Compound	Space group	Method	Result
corundum-type titanium(III) oxide	R-3c	GFN1-xTB (tight binding)	volume of the conventional unit cell (hexagonal axes) 284.7 Å³; number of formula units Z 6
InSn2	I4/mmm	r²SCAN	volume of the conventional unit cell (Z = 2) 161.9 Å³; volume per atom 26.99 Å³
C4H6O7Sr	P21	r²SCAN+rVV10	unit cell volume 353.2 Å³; number of formula units Z 2
ScNiPdIn	F-43m	HSE06	unit-cell volume (16 atoms) 262.7 Å³
CoCu	P3m1	GGA-PBEsol	unit-cell volume (4 atoms) 43.41 Å³
La2Sb	P4/nmm	PET-OMat-S (machine-learned potential)	cell volume (6 atoms) 198.8 Å³; volume per atom 33.14 Å³
ZnGaAlS3O	P1	GGA-PBEsol	unit cell volume 128.9 Å³; number of formula units Z 1
TiMoCu2	Pmmm	r²SCAN	cell volume V 54.71 Å³; number of atoms in the cell 4
KMg4Bi3	R-3m	MACE-MPA-0 (machine-learned potential)	volume of the conventional unit cell (hexagonal axes, Z = 3) 803.5 Å³
NbFePt14	P4/mmm	r²SCAN	cell volume V 243.7 Å³; number of atoms in the cell 16; volume per atom 15.23 Å³
ScCoRuSi	F-43m	r²SCAN	unit-cell volume (16 atoms) 210.1 Å³
C14H15ClO2S	P-1	r²SCAN+rVV10	unit cell volume (66 atoms) 614.5 Å³